DFT results

When zinc blende GaN (F-43m, cubic) is calculated with AM05, the unit cell volume (8 atoms) is 91.28 Å³. We ran DFT (PBEsol) on Pt3Ag5 (P4/mmm, tetragonal) and found that its unit cell volume (8 atoms) is 127.3 Å³ and its volume per atom is 15.91 Å³. When rock salt LaTe (Fm-3m, cubic) is calculated with DFT (PBE), the unit cell volume (Z = 4) is 272.6 Å³. We ran HSE06 hybrid DFT on La3MnSb (P4mm) and found that its unit cell volume is 143.2 Å³, its number of atoms in the cell is 5 and its volume per atom is 28.63 Å³. We ran r2SCAN+rVV10 on LaYO2(O2) (Cm) and found that its unit cell volume is 168.0 Å³ and its number of formula units Z is 2. When Rb2Cu2ZrS4 (C2/m, monoclinic) is calculated with r2SCAN+rVV10, the unit cell volume is 387.5 Å³ and the number of atoms in the cell is 18. We ran r2SCAN meta-GGA on MnRh6B3 (P63mc, hexagonal) and found that its unit cell volume (Z = 2) is 234.0 Å³. We ran DFT (PBEsol) on MnCoGe (P63/mmc) and found that its unit cell volume is 70.38 Å³ and its number of atoms in the cell is 6. When Mn3Fe (Pm-3m) is calculated with DFT-LDA, the unit cell volume (Z = 1) is 39.90 Å³. We ran PET-OMat-S (machine-learned potential) on KCrAs2O7 (C2) and found that its unit cell volume (22 atoms) is 408.4 Å³. We ran DFT (PBE) on MgZnO2 (P3m1, trigonal) and found that its unit cell volume is 147.2 Å³ and its number of formula units Z is 3. When orthorhombic NiGe (Pnma) is calculated with r2SCAN meta-GGA, the unit cell volume (Z = 4) is 106.3 Å³ and the volume per atom is 13.28 Å³.